| compound | symmetry | system | lab value | functional | remark | result |
|---|---|---|---|---|---|---|
| C15 Co<sub>2</sub>Zr | Fd-3m | - | density = 8.46 g/cm³ | r2SCAN | - | distance to the convex hull 34 meV per atom; cohesive energy 5.26 eV per atom; DOS at the Fermi level 0.63 per eV per atom; bare linear specific-heat coefficient γ<sub>b</sub> 4.44 mJ/(mol K²); calculated density 8.29 g/cc |
| tetragonal PtVHf<sub>2</sub> | P4/mmm | - | - | PBEsol+DMFT | - | electronic specific-heat coefficient γ 17.612 mJ/(mol K²) |
| orthorhombic Sn<sub>4</sub>Pd<sub>2</sub>Ir<sub>2</sub>La<sub>3</sub> | Immm | - | - | r2SCAN | - | distance to the convex hull 63 meV per atom; cohesive energy 5.11 eV per atom; DOS at the Fermi level 0.54 per eV per atom; bare linear specific-heat coefficient γ<sub>b</sub> 14.1 mJ/(mol K²); calculated density 9.29 g/cc; formation enthalpy with spin-orbit coupling -0.807 eV per atom |
| TiNiCo6 | P4/mmm | P4/mmm order with 67% unlike pairs | - | PBEsol+DMFT | - | electronic specific-heat coefficient γ 82.96 mJ/(mol K²) |
| rhombohedral La<sub>5</sub>Se<sub>4</sub>I | R-3m | - | - | r2SCAN, harmonic, at constant volume | - | harmonic heat capacity C<sub>V</sub> at 298 K (r2SCAN) 242 J/(mol K) |
| monoclinic Al<sub>2</sub>GeBr<sub>8</sub> | C2/m | - | - | r2SCAN+rVV10 | - | heat capacity C<sub>v</sub> at 50 K 139 J/(mol K); heat capacity C<sub>v</sub> at 100 K 198 J/(mol K); heat capacity C<sub>v</sub> at 200 K 242 J/(mol K); heat capacity C<sub>v</sub> at 298 K 257 J/(mol K); heat capacity C<sub>v</sub> at 600 K 270 J/(mol K); heat capacity C<sub>v</sub> at 1000 K 273 J/(mol K) |
| Sb3Te2S2 | C2/m | - | - | r2SCAN+rVV10 | - | distance to the convex hull 119 meV per atom; cohesive energy 2.89 eV per atom; DOS at the Fermi level 0.24 per eV per atom; bare linear specific-heat coefficient γ<sub>b</sub> 3.99 mJ/(mol K²); calculated density 5.52 g/cc; formation enthalpy with spin-orbit coupling -0.087 eV per atom |
| rhombohedral Ag<sub>3</sub>CeBr<sub>8</sub> | R-3m | - | - | r2SCAN+rVV10 | - | distance to the convex hull 22 meV per atom; cohesive energy 3.08 eV per atom; DOS at the Fermi level 0.68 per eV per atom; bare linear specific-heat coefficient γ<sub>b</sub> 19.1 mJ/(mol K²); calculated density 5.28 g/cc |
| SrNiRuP2 | I-4m2 | - | - | r2SCAN | - | distance to the convex hull 44 meV per atom; cohesive energy 4.82 eV per atom; DOS at the Fermi level 0.56 per eV per atom; bare linear specific-heat coefficient γ<sub>b</sub> 6.55 mJ/(mol K²); calculated density 5.80 g/cc |
| orthorhombic Al<sub>3</sub>CuPtRh | Pmm2 | - | - | PBEsol+DMFT | - | electronic specific-heat coefficient γ 8.292 mJ/(mol K²) |
| orthorhombic Sn<sub>2</sub>RhLa<sub>5</sub> | Pbam | - | - | r2SCAN | - | distance to the convex hull 0.0 meV per atom; cohesive energy 4.76 eV per atom; DOS at the Fermi level 0.87 per eV per atom; bare linear specific-heat coefficient γ<sub>b</sub> 16.40 mJ/(mol K²); calculated density 6.68 g/cc; formation enthalpy with spin-orbit coupling -0.814 eV per atom |
| NbCr2C2N | Amm2 | - | - | PBEsol+DMFT | - | electronic specific-heat coefficient γ 4.794 mJ/(mol K²) |
| rhombohedral AgRb<sub>6</sub>Cl<sub>8</sub> | R-3 | - | - | r2SCAN+rVV10 | - | distance to the convex hull 69 meV per atom; cohesive energy 3.15 eV per atom; DOS at the Fermi level 0.74 per eV per atom; bare linear specific-heat coefficient γ<sub>b</sub> 26.2 mJ/(mol K²); calculated density 3.18 g/cc |
| orthorhombic Sn<sub>2</sub>LaTe<sub>4</sub> | Cmcm | - | - | r2SCAN+rVV10 | - | distance to the convex hull 93 meV per atom; cohesive energy 3.80 eV per atom; DOS at the Fermi level 0.47 per eV per atom; bare linear specific-heat coefficient γ<sub>b</sub> 7.77 mJ/(mol K²); calculated density 6.34 g/cc; formation enthalpy with spin-orbit coupling -0.765 eV per atom |
| trigonal MoVP<sub>2</sub> | P-3m1 | - | - | PBEsol+DMFT | - | electronic specific-heat coefficient γ 6.380 mJ/(mol K²) |
| rhombohedral HfMnF<sub>6</sub> | R-3 | - | - | r2SCAN+U | - | heat capacity C<sub>v</sub> at 50 K 48.0 J/(mol K); heat capacity C<sub>v</sub> at 100 K 98.4 J/(mol K); heat capacity C<sub>v</sub> at 200 K 148.8 J/(mol K); heat capacity C<sub>v</sub> at 298 K 171.2 J/(mol K); heat capacity C<sub>v</sub> at 600 K 191.2 J/(mol K); heat capacity C<sub>v</sub> at 1000 K 196.0 J/(mol K) |
| orthorhombic PuCuLa<sub>2</sub>S<sub>5</sub> | Cmc2<sub>1</sub> | - | - | r2SCAN | - | distance to the convex hull 16 meV per atom; cohesive energy 5.35 eV per atom; DOS at the Fermi level 0.04 per eV per atom; bare linear specific-heat coefficient γ<sub>b</sub> 0.72 mJ/(mol K²); calculated density 6.11 g/cc; formation enthalpy with spin-orbit coupling -2.038 eV per atom |
| Cu<sub>3</sub>Sn with 3/30 of the Cu sublattice occupied by Ni and 3/10 of the Sn sublattice by Bi | - | - | - | r2SCAN | it fails the test of stability | relative formation volume -10.21 %; ΔH<sub>f</sub> 0.0424 eV/atom; energy relative to the lowest-energy decomposition products 0.0937 eV/atom |
| Ni3Co4 | I4/mmm | - | - | PBEsol+DMFT | - | electronic specific-heat coefficient γ 261.24 mJ/(mol K²) |
| hexagonal RuScSb | P-62m | - | - | r2SCAN | - | distance to the convex hull 68 meV per atom; cohesive energy 5.03 eV per atom; DOS at the Fermi level 0.36 per eV per atom; bare linear specific-heat coefficient γ<sub>b</sub> 2.55 mJ/(mol K²); calculated density 7.88 g/cc; formation enthalpy with spin-orbit coupling -0.741 eV per atom |
| orthorhombic Ti<sub>2</sub>CaO<sub>4</sub> | Cmcm | - | - | r2SCAN+U, quasi-harmonic to first order, at constant pressure, with the electrons' part, if any | - | C<sub>p</sub>(300 K) from r2SCAN+U 137.2 J/(mol K) |
| tetragonal GaCo<sub>3</sub>Zr<sub>4</sub> | P4/mmm | - | - | PBEsol+DMFT | - | electronic specific-heat coefficient γ 30.832 mJ/(mol K²) |
| Fe2Co2Al3Si | P4/mmm | P4/mmm order with 8% unlike pairs | - | PBEsol+DMFT | - | electronic specific-heat coefficient γ 20.408 mJ/(mol K²) |
| FeSn2 with Ag on 3 of 8 Fe sites | - | - | - | r2SCAN | - | relative formation volume -7.85 %; ΔH<sub>f</sub> 0.0690 eV/atom; energy relative to the lowest-energy decomposition products 0.072 eV/atom |